DFT results

Formula  Symmetry  Case  Theory  Remark  Result
Sr₃LaMn₂Ti₂O₁₂  #1  -  r²SCAN+U shifted to the HSE06 gap  -  computed onset above band gap 0.01 eV; onset of direct absorption at 10 per μm 2.28 eV; direct absorption at 589 nm 0.00 per μm; efficiency of an ideal solar cell 0.5 μm thick by direct absorption 16.3 %
CsFeMo2O8  P-3  at 300 K  r²SCAN+U  -  median speed (heat carriers) 2.0 km/s
K₂(OH)Br  #11  (012) facet, top layer KHBr, then O, from the bulk band edges  r²SCAN  -  surface ionization energy 5.4 eV
Si₇C  #215  for T = 300 K  r²SCAN  -  median free path (heat carriers) 250 nm; median speed (heat carriers) 4.7 km/s; median lifetime (heat carriers) 45 ps
Ta₂WSe₆  #12  -  r²SCAN+rVV10  -  field gradient Vzz (Ta) -16.0 ×10²¹ V/m²; field gradient's asymmetry (Ta) 0.09; quadrupole coupling size (Ta) 1226 MHz; highest NQR line (Ta) 263 MHz; field gradient Vzz (W) -19.4 ×10²¹ V/m²; field gradient's asymmetry (W) 0.69
a-Ta₁₆La₇.₇Zr₆.₁Te₂.₂O₆₈.₁  -  -  r²SCAN+rVV10  a learned potential made the glass  density 6.990 g/cm³; Young's modulus 93.1 GPa; mean coordination of the cations 6.27; mean bond length 2.171 Å; formation energy -3.22 eV/atom
Tb2GeH3  Cmcm  -  r²SCAN  -  resistivity at 300 K of a square wire 8 nm wide in r2SCAN 29.2 μΩ cm
Ga13Sn3  Amm2  -  r²SCAN  -  energy of formation 0.1 eV/atom
wurtzite BAs  P63mc  -  r²SCAN + spin-orbit coupling  -  undoped Seebeck coefficient with scattering by density of states (900 K) 473 μV/K
In₃Ga₃N₂As₄  #156  -  GGA-PBEsol  -  computed band gap 0.0 eV
Nd₂PtSi₃  #180  -  r²SCAN  -  density 7.50 g/cm³; energy above competing phases -77 meV/atom; states at Fermi level 0.44 per eV per atom
Am₂Ta₂O₇  #227  -  r²SCAN  -  reflectance (450 nm) 15 %; reflectance (550 nm) 16 %; reflectance (633 nm) 8 %; reflectance (650 nm) 8 %
Cd₅Se₄S  #156  -  r²SCAN  -  density 5.38 g/cm³; energy above competing phases 5 meV/atom; cohesive energy 2.61 eV/atom
monoclinic HfO2  P21/c  C on O's site next to Mg on Hf's site  HSE  -  binding energy (positive if they attract) (Fermi level at mid-gap) 3.21 eV; binding energy (positive if they attract) (Fermi level at the conduction band's bottom) -1.52 eV; binding energy (positive if they attract) (between neutral defects) 5.25 eV
PdCu₃(100)/ZrS₂(0001)  -  -  r²SCAN+rVV10  this method failed a lab check: work of separation  work of separation 1.34 J/m²
TaNb₂Sn  #123  -  r²SCAN  -  interband ε2 (3 eV) 19; interband ε2 (5 eV) 13